ordered Ga0.125Al0.875N [Cm, monoclinic] (600 K) was studied in r2SCAN, where its κph ∥ a equals 49 W/mK, its phonon thermal conductivity along b equals 58 W/mK and its κL along c equals 54 W/mK. Within r2SCAN+rVV10, Rb2NaPaTe4 [P2/m] is found to have a constant-volume specific heat capacity at 298 K of 0.209 kJ/(kg K). Within r2SCAN+rVV10, the SrAs2O4 (100) surface [C2, monoclinic] (outermost layer 2 As, subsurface 2 O, from the bulk band edges) is found to have a surface electron affinity of 1.97 eV. Within r2SCAN+SOC, CaNi5 [P6/mmm, hexagonal] is found to have an orbital moment per Ca atom (M ∥ c) of -0.002 μB and a Ca orbital magnetic moment (spin quantization axis along a) of -0.001 μB. Within r2SCAN with HSE06 band edges, lithium replacing strontium (LiSr) in Sr6SnO8 [Fm-3m, cubic] (growth conditions most conducive to defect formation) (remark: further charges may be stable) is found to have an E_form at the VBM (q = +1) of 1.00 eV, an E_form at the VBM (q = 0) of 1.66 eV and an E_form at the VBM (q = -1) of 2.89 eV. CsSi2BO6 [I41/acd] was studied in r2SCAN, where its electron effective mass for density of states calculations equals 0.47 mₑ, its effective density of states at the conduction band edge at room temperature equals 8.1e+18 per cm³, its gap to the next-higher conduction band equals 1.32 eV, its mh* equals 4.9 mₑ, its density-of-states mass md* for holes equals 3.5 mₑ and its NV (300 K) equals 1.7e+20 per cm³. Within r2SCAN, ScPd6Ga [Cmmm, orthorhombic] (remark: metallic, and in good metals electrons carry most of the heat) is found to have a bulk-to-shear modulus ratio of 4.41, a longitudinal sound velocity of 4.55 km/s, a S-wave velocity VS of 1.90 km/s, an average sound velocity of 2.14 km/s, a Debye temperature θD of 258 K and an amorphous limit of the lattice thermal conductivity of 0.76 W/mK. CrPS4 [C2/m] was studied in r2SCAN+rVV10, where its dE_g/dP equals -34.1 meV/GPa, its calculated dE_g/d ln V equals 0.86 eV, its calculated direct-gap volume deformation potential aV equals 0.86 eV, its fractional change in magnetic moment per fractional change in volume equals 0.12 and its bulk modulus under hydrostatic loading equals 25.4 GPa.